DFT results

According to r2SCAN, Pd2SbTe [P-6m2] has a Pd 4d PDOS per atom integrated over occupied states of 9.3, a centre of gravity of the occupied Pd 4d states with respect to the Fermi energy of -3.34 eV, a Sb 5s PDOS per atom integrated over occupied states of 1.7, a centre of gravity of the occupied Sb 5s states with respect to the Fermi energy of -9.56 eV, a Sb 5p PDOS per atom integrated over occupied states of 3.1 and a centre of gravity of the occupied Sb 5p states with respect to the Fermi energy of -3.70 eV.
According to r2SCAN, ZnAu5Y6 [Cmmm] has an Y 4d PDOS per atom integrated over occupied states of 2.2, a centre of gravity of the occupied Y 4d states with respect to the Fermi energy of -2.48 eV, an Au 5d PDOS per atom integrated over occupied states of 9.6, a centre of gravity of the occupied Au 5d states with respect to the Fermi energy of -5.08 eV, a Zn 3d PDOS per atom integrated over occupied states of 9.9 and a centre of gravity of the occupied Zn 3d states with respect to the Fermi energy of -7.29 eV.
At the r²SCAN+U level, MoAl2Ac3O9 [P-3m1] shows a Mo 4d PDOS per atom integrated over occupied states of 4.0, a centre of gravity of the occupied Mo 4d states with respect to the top of the valence band of -3.11 eV, an O 2p PDOS per atom integrated over occupied states of 4.9 and a centre of gravity of the occupied O 2p states with respect to the top of the valence band of -3.86 eV.
According to r2SCAN, Zr3Y [P-6m2] has an Y 4d PDOS per atom integrated over occupied states of 2.2, a centre of gravity of the occupied Y 4d states with respect to the Fermi energy of -1.14 eV, a Zr 4d PDOS per atom integrated over occupied states of 3.0 and a centre of gravity of the occupied Zr 4d states with respect to the Fermi energy of -1.34 eV.